Ag8Ir8O27 [P-4m2] by DFT-r2SCAN → volume of the unit cell 512.1 Å³, number of atoms in the cell 43, volume per atom 11.91 Å³
Zn$_2$NCl [P3m1] by PET-OMat-S (machine-learned potential) → unit-cell volume (4 atoms) 71.99 Å³